Simulation summary

| compound | symmetry | case | method | remark | result |
|---|---|---|---|---|---|
| tetragonal Li2HOCl | P4mm, tetragonal | - | MS1 | - | directionally averaged hole effective mass (harmonic mean) 1.424 mₑ |
| Cs2Li4UO6 | P-3m1 | - | DFT (r2SCAN) | - | directionally averaged hole effective mass (harmonic mean) 1.512 mₑ |
| Ba2MgO2I2 | I4/mmm | - | TASK | doubtful | directionally averaged hole effective mass (harmonic mean) 1.008 mₑ |
| tetragonal SrS3 | P-42_1m, tetragonal | - | TASK | - | directionally averaged hole effective mass (harmonic mean) 1.662 mₑ |
| trigonal IrRbTe2 | P-3m1, trigonal | - | DFT (r2SCAN) | - | directionally averaged hole effective mass (harmonic mean) 1.291 mₑ |
| Ge2SeTe | - | 2D sheet, +3% uniaxial strain along a shortest lattice vector, other dimensions held | GLLB-SC | doubtful | directionally averaged hole effective mass (harmonic mean) 0.188 mₑ |
| tetragonal Cu2ScGdO2Te2 | P4mm, tetragonal | - | DFT (r2SCAN) | doubtful | directionally averaged hole effective mass (harmonic mean) 0.485 mₑ |
| monoclinic PbMgCs2Se2S2 | C2, monoclinic | - | r2SCAN+SOC | - | directionally averaged hole effective mass (harmonic mean) 0.726 mₑ; mixing energy relative to Cs2MgPbSe4 and Cs2MgPbS4 in the I-42m structure 4.187 meV per atom |
| monoclinic PbSnCa4Te6 | C2/m, monoclinic | - | DFT-LDA | - | directionally averaged hole effective mass (harmonic mean) 0.177 mₑ; Hill shear modulus 27.44 GPa; Hill-averaged Young's modulus 68.68 GPa; frequency of the highest optical mode at Γ in the computed cell 203.7 cm^-1; ν_VRH 0.252; speed of sound (longitudinal, polycrystalline) 3.836 km s⁻¹ |
| rhombohedral ZnCd2Sn2Te5 | R3m, rhombohedral | - | DFT (r2SCAN) | - | directionally averaged hole effective mass (harmonic mean) 0.446 mₑ |
| tetragonal TiSiO4 | I-4m2, tetragonal | - | mBEEF | doubtful | directionally averaged hole effective mass (harmonic mean) 3.655 mₑ |
| trigonal Zn3CdBe4Te8 | P3m1, trigonal | - | HLE16 | - | directionally averaged hole effective mass (harmonic mean) 0.586 mₑ |